Computed values

[r2SCAN+rVV10] Pt6Si5 (001) [P21/m] covered by LaMg2 (111) [Fd-3m]: work of separation = 3.47 J/m², shortest distance across = 2.66 Å, contact potential = -2.09 eV
[r2SCAN+rVV10] HgCdO2 (100) [C2/m] covered by ScPtSb (110) [F-43m]: work of separation = 1.90 J/m², shortest distance across = 2.00 Å, interface dipole = -0.465 eV
[r2SCAN+rVV10] P42/mnm GeO2(100) on P-4m2 HgCdTe2(100) [zincblende (110)]: work of separation = 0.329 J/m², shortest distance across = 2.50 Å, interface dipole = 0.685 eV
[r2SCAN+rVV10] ZnO (10-10) [P63mc] covered by Hf2N2S (0001) [P-3m1]: work of separation = 1.76 J/m², shortest distance across = 2.05 Å, interface dipole = 0.500 eV
[r2SCAN+rVV10] ZnGa2O4 (001)–Rh (001) interface (remark: this method failed a lab check: a work of adhesion's change between two substrates): work of separation = 1.56 J/m², work of adhesion (at most twice the metal's surface energy) = 1.56 J/m², contact angle = 120 degrees
[r2SCAN+rVV10] Ag2BaSnSe4 (010) [I222] covered by ScTe (10-10) [P63/mmc] (remark: this method failed a lab check: work of separation): work of separation = 0.41 J/m²
[r2SCAN+rVV10] SiC (110) [F-43m] covered by K (110) [Im-3m] (remark: this method failed a lab check: work of separation): work of separation = 1.02 J/m²
[r2SCAN+rVV10] Fm-3m Pt(110) on Pm-3m CoAl(110): work of separation = 4.77 J/m², shortest distance across = 2.43 Å, contact potential = 0.444 eV
[r2SCAN+rVV10] TaB2 (10-12) [P6/mmm] covered by ZrSiS (001) [P4/nmm]: work of separation = 1.59 J/m², shortest distance across = 2.38 Å, contact potential = 0.65 eV
[r2SCAN+rVV10] SnSe (100) [Pnma] covered by SrZrN2 (10-14) [R-3m]: work of separation = 0.76 J/m², shortest distance across = 2.12 Å, interface dipole = -1.15 eV
[r2SCAN+rVV10] Fm-3m LiF(100) on P63mc CdS(10-10): work of separation = 0.25 J/m², shortest distance across = 2.43 Å, interface dipole = -1.09 eV
[r2SCAN+rVV10] AlInN2 (100) [Pmc21] [wurtzite (11-20)] covered by NdZn (111) [Pm-3m], coincidence cell 2 (remark: this method failed a lab check: work of separation): work of separation = 2.75 J/m²